First-principles data

formula & space group & method & result \\
\hline
FeTi5Sb2 & I4/mcm & PBEsol+DMFT at 600 K with a fixed double counting, paramagnetic & DMFT gap in the paramagnetic phase 0.0 eV; DFT+DMFT mass enhancement factor 1.40; linear specific-heat coefficient γ (DMFT, per f.u.) 35.5 mJ/(mol K²); largest unscreened (instantaneous) local moment along one axis within DMFT 1.95 Bohr magnetons; largest long-lived local moment along one axis in paramagnetic DMFT 0.70 Bohr magnetons \\
BeRbCsF4 & P21/m & r2SCAN & E_hull 20 meV/atom; crystal binding energy relative to isolated atoms 4.54 eV per atom; crystallographic density Dx 3.82 g cm⁻³ \\